Q: What does DFT-r2SCAN give for LaRh2Ge2 in P4/nmm?
A: The cell volume V is 186.1 Å³, the number of atoms in the cell is 10 and the volume per atom is 18.61 Å³.

Task: estimate the DFT-PBEsol result for Ir2FeSn in Fm-3m.
Answer: unit-cell volume (Z = 4) 239.9 Å³